When Mg4Pt7Ga6 in No. 229 is calculated with r2SCAN, the calculated band gap is 0.00 eV. We ran r2SCAN+rVV10 on a randomly mixed alloy of Mg0.625Zn0.375Se in No. 186 and found that its mean nearest neighbour distances (Mg–Se) is 2.56 Å and its mean nearest neighbour distances (Zn–Se) is 2.46 Å.